DFT results

Formula  Space group  System  Theory  Harmonic heat capacity at 298 K by r2SCAN [J/(mol K)]
BaZn  Pm-3m  -  r2SCAN, harmonic, at constant volume  49.4
Rb2In2As2O  C2/m  -  r2SCAN+rVV10, harmonic, at constant volume  165.2
half-Heusler ThPtSn  -  element: Pt  r2SCAN+rVV10, harmonic, at constant volume  72.9
RhZn  Pm-3m  -  r2SCAN, harmonic, at constant volume  47.0